orthorhombic InLa6Pb3 (Pmm2)
functional: PBEsol
conventional cell volume: 323.0 Å³
number of formula units Z: 1
volume per atom: 32.30 Å³

orthorhombic CdHg4Se4Te (Imm2)
functional: PBEsol
unit cell volume (20 atoms): 596.4 Å³
volume per atom: 29.82 Å³

Cs2Ga2GeAs4 (Ibam)
functional: r2SCAN
cell volume: 1067 Å³
number of atoms in the cell: 36
volume per atom: 29.65 Å³

hexagonal rubidium hexafluorotantalate (RbTaF6) (P6_3/mmc)
functional: r2SCAN
cell volume V: 418.2 Å³
number of atoms in the cell: 16

rhombohedral GePbSn2 (R3m)
functional: PBE
cell volume (hexagonal axes, 12 atoms): 422.1 Å³

rhombohedral InNi3Sc4 (R-3m)
functional: HSE06
conventional cell volume (hexagonal axes): 417.2 Å³
number of formula units Z: 3
volume per atom: 17.38 Å³

Ca2CoFeO6 (I4/m)
functional: r2SCAN+U
conventional cell volume (20 atoms): 213.8 Å³
volume per atom: 10.69 Å³

rhombohedral MgS4Zn3 (R3m)
functional: vdW-DF-cx+U
volume of the conventional unit cell (hexagonal axes): 476.9 Å³
number of formula units Z: 3
volume per atom: 19.87 Å³

TiAlO3 (P63/mmc)
functional: PBEsol
unit-cell volume: 102.3 Å³
number of atoms in the cell: 10

trigonal AlCaHSi (P3m1)
functional: r2SCAN+rVV10
unit cell volume (Z = 1): 69.08 Å³

cubic Li4S8Zr3 (P4_132)
functional: r2SCAN
unit cell volume: 1160 Å³
number of atoms in the cell: 60

monoclinic Br6C6 (P2_1/c)
functional: r2SCAN+D3(BJ)
unit cell volume (24 atoms): 504.4 Å³
volume per atom: 21.02 Å³

cubic triiron silicide (Fe3Si) (Pm-3m)
functional: r2SCAN
conventional cell volume: 46.47 Å³
number of formula units Z: 1
volume per atom: 11.62 Å³

triclinic iron pyroborate (Fe2B2O5) (P-1)
functional: r2SCAN+U
unit cell volume: 182.3 Å³
number of atoms in the cell: 18

LaIrIn2 (Cmcm)
functional: PBE
unit cell volume: 380.5 Å³
number of formula units Z: 4

monoclinic AsGa4NP2 (Cm)
functional: GFN1-xTB (tight binding)
unit-cell volume: 323.9 Å³
number of formula units Z: 2